Calculated properties

Within r2SCAN+rVV10, Fm-3m HfO2(110) on P3121 AlPO4(10-10) is found to have a shortest distance across of 1.69 Å.

BaMg4La (F-43m) was studied in PET-OMat-S (machine-learned potential) (remark: without LO-TO splitting), where its top optical phonon equals 230 cm-1.

MgAgAs-type ErNiSb was studied in r²SCAN, where its mean Bader charge (Er) equals 1.54 e, its mean Bader charge (Ni) equals -0.74 e and its mean Bader charge (Sb) equals -0.80 e.

Holes in the valence band of antiperovskite Sm3TlC was studied in r2SCAN+SOC (remark: The undoped crystal's own electrons and holes change the coefficient by 10 μV/K or more up to 10²⁰ per cm³ at 300 K, up to 10²¹ at 600 K and up to 10²¹ at 900 K, and the second set's often at heavier doping and lower temperature too. Those values hang on the overlap, and on giving electrons and holes the same relaxation time. r2SCAN can close a real gap. In the DFT code and without spin-orbit coupling, HSE06 gives these bands no gap), where its Seebeck coefficient at 600 K (doping 1e+18 per cm³) equals 15 μV/K, its Seebeck coefficient at 600 K (doping 1e+19 per cm³) equals 16 μV/K, its Seebeck coefficient at 600 K (doping 1e+20 per cm³) equals 26 μV/K and its Seebeck coefficient at 600 K (doping 1e+21 per cm³) equals 76 μV/K.